First-principles data

When Al3AsSb2 in P3m1 is calculated with r²SCAN, the entropy (298.15 K) is 183.54 J/(mol K).
We ran PET-OMAD-S (machine-learned potential) on HfSH2 in R3m and found that its entropy (298.15 K) is 56.36 J/(mol K).
Experimentally, SiO2 (α-quartz, P3121) at ambient pressure has a standard entropy of 41.8 J/(mol K) (298.15 K). We ran r²SCAN on alpha-quartz SiO2 in P3_221 (pressure: 1.5 GPa) and found that its entropy (298.15 K) is 40.68 J/(mol K).
We ran PET-OMAD-S (machine-learned potential) on NiAs-type ScTe and found that its entropy (298.15 K) is 74.68 J/(mol K).
We ran r²SCAN on NbPd in P4/mmm and found that its entropy (298.15 K) is 69.20 J/(mol K).
When Ba2CaTe3 in P-3m1 is calculated with PET-OMAD-S (machine-learned potential), the entropy (298.15 K) is 284.04 J/(mol K).
Experiment gives TiAl3 (γ, I4/mmm) a standard entropy of 94.6 J/(mol K) (298 K). When TiAl3 in P63/mmc is calculated with GGA-PBEsol, the entropy (298.15 K) is 94.36 J/(mol K).
When NiAs-type IrSn is calculated with r²SCAN, the entropy (298.15 K) is 79.44 J/(mol K).
In the lab, ZrN (Fm-3m) shows a standard entropy of 38.89 J/(mol K) (298 K). We ran PET-OMAD-S (machine-learned potential) on ZrN in P63/mmc and found that its entropy (298.15 K) is 35.82 J/(mol K).
We ran r²SCAN on HfZrCB in P4/mmm and found that its entropy (298.15 K) is 78.92 J/(mol K).